DFT results

PBEsol run on BaCaHf2O6 in Pmm2 finished: cell volume V = 141.3 Å³, number of formula units Z = 1, volume per atom = 14.13 Å³
PBEsol run on As2V4Zr in P42/mnm finished: unit cell volume (14 atoms) = 209.7 Å³
WC run on Cu2Ir in P-3m1 finished: conventional cell volume = 37.85 Å³, number of atoms in the cell = 3
r2SCAN run on Mg4Zn3CdTe8 in C2 finished: unit cell volume = 1021 Å³, number of formula units Z = 2, volume per atom = 31.89 Å³
r2SCAN+rVV10 run on Cu3FeIn2Te6 in P-4m2 finished: unit cell volume = 342.1 Å³, number of formula units Z = 1
r2SCAN run on Sn2PbSi in P21/m finished: cell volume = 260.2 Å³, number of atoms in the cell = 8
HSE06 run on B2Al2NAsP2 in C2 finished: unit cell volume = 218.1 Å³, number of formula units Z = 2
r2SCAN run on Sm2O3 in C2/m finished: unit cell volume (Z = 6) = 448.5 Å³, volume per atom = 14.95 Å³
SevenNet-0 (machine-learned potential) run on F6HgIr in R-3 finished: conventional cell volume (hexagonal axes, Z = 3) = 365.6 Å³, volume per atom = 15.23 Å³
PET-MAD-S 1.6 (machine-learned potential) run on NiAs-type scandium monotelluride in P63/mmc finished: unit cell volume (4 atoms) = 103.1 Å³
HSE06 run on iron(II) selenate in Pmn21 (remark: not the ground state) finished: volume of the conventional unit cell (Z = 2) = 148.0 Å³
PBEsol run on B1 cesium chloride finished: unit-cell volume = 327.4 Å³, number of formula units Z = 4